Within DFT-r2SCAN, YbMnSi (ytterbium manganese silicide) (Pnma) is found to have a unit cell volume (12 atoms) of 229.4 Å³.
Sr<sub>2</sub>NbTiO<sub>6</sub> (strontium niobium titanium oxide) (P4/mmm) was studied in PET-OMAD-S (machine-learned potential), where its unit cell volume (10 atoms) equals 124.2 Å³.
Within DFT (LDA), SnGe2Se2Te (P3m1) is found to have a unit cell volume (Z = 1) of 146.2 Å³.
Within optB88-vdW, ε-indium monoselenide (P-6m2) is found to have a unit cell volume (Z = 4) of 246.5 Å³.